Computed values

compound	space group	method	computed onset above band gap [eV]	onset of direct absorption at 10 per μm [eV]	direct absorption at 589 nm [per μm]	efficiency of an ideal solar cell 0.5 μm thick by direct absorption [%]
C14H8O4	P21/c	r2SCAN+rVV10 shifted to the HSE06 gap	0.07	2.60	0.00	12.1
TiOF2	P4/mmm	r2SCAN shifted to the HSE06 gap	0.19	4.06	0.00	0.0
Cs2LiPaSe4	P2/m	r2SCAN+rVV10 shifted to the HSE06 gap	0.21	2.71	0.00	13.4
TlCuPSe3	P21/c	r2SCAN shifted to the HSE06 gap	0.08	2.75	0.00	10.9
MoS2	P6_3/mmc	r2SCAN+rVV10 shifted to the HSE06 gap	0.42	2.18	0.00	14.8
C38H34N6O2	P-1	r2SCAN+rVV10 shifted to the HSE06 gap	0.00	0.91	0.76	14.5
C15H23NO5	P1	r2SCAN+rVV10 shifted to the HSE06 gap	0.02	3.21	0.00	2.7
SrBi7Ti6O24	P1	r2SCAN shifted to the HSE06 gap	0.48	4.28	4.3	16.6
MnZrSe3	C2/m	r2SCAN shifted to the HSE06 gap	0.60	1.94	15	18.8
CuNbN2	R-3m	r2SCAN shifted to the HSE06 gap	0.30	1.58	32	24.0
SrLu2Se4	Pnma	r2SCAN+rVV10 shifted to the HSE06 gap	0.89	3.67	0.00	4.4
RbPbTiCl6	P1	r2SCAN+U+rVV10 shifted to the HSE06 gap	0.18	4.58	0.00	2.7
Bi3SeBr7	P3m1	r2SCAN shifted to the HSE06 gap with spin–orbit coupling	0.14	2.47	0.00	15.6
TlBiGeS3	P2_1/m	r2SCAN+rVV10 shifted to the HSE06 gap	0.49	1.84	8.5	18.8
CeTiO3Cl	C2/m	r2SCAN+U shifted to the HSE06 gap	0.08	5.72	0.00	6.5
C10H15N3O2	P2/c	r2SCAN+rVV10 shifted to the HSE06 gap	0.07	2.53	0.00	13.6
PuBr2Cl4	C2/m	r2SCAN+rVV10 shifted to the HSE06 gap	0.23	1.41	0.090	19.6
Ra3Mn2RuO9	R3m	r2SCAN+U shifted to the HSE06 gap	0.29	2.70	1.4	19.0
Cs2SrCo3F12	C2/m	r2SCAN+U shifted to the HSE06 gap	0.01	4.72	0.00	11.1
K2NbBrCl6	P1	r2SCAN+rVV10 shifted to the HSE06 gap	0.00	1.73	14	23.5
Gd3ONTe2	Pnma	r2SCAN shifted to the HSE06 gap	0.00	2.98	3.8	27.6
Ag2CuZnCl6	P1	r2SCAN shifted to the HSE06 gap	0.09	1.73	12	27.3
C6H4S4	P2_1/c	r2SCAN+rVV10 shifted to the HSE06 gap	0.23	3.01	0.00	13.3
C11H15N3O3	P21	r2SCAN+rVV10 shifted to the HSE06 gap	0.02	2.81	0.00	6.1
AgCuS	Pnma	r2SCAN shifted to the HSE06 gap	0.14	1.76	11	29.3
SnGeSe2	Pmn2_1	r2SCAN+rVV10 shifted to the HSE06 gap	0.51	1.98	19	18.5
Sr2CaCu2O4Cl2	I4/mmm	r2SCAN shifted to the HSE06 gap	0.93	3.47	0.00	1.0
AgCrHfS4	P2	r2SCAN shifted to the HSE06 gap	0.28	2.52	0.00	16.2
Cr2PaMoO8	C2	r2SCAN+U shifted to the HSE06 gap	0.44	3.16	0.33	15.4
AgZrCl6	C2/m	r2SCAN+rVV10 shifted to the HSE06 gap	0.06	1.65	4.1	26.0
Sr2BiCu3O6	P4/mmm	r2SCAN shifted to the HSE06 gap	0.28	3.15	0.00	9.0
CuAu-I InAlAs2	-	r2SCAN+rVV10 shifted to the HSE06 gap	0.07	2.70	3.9	28.1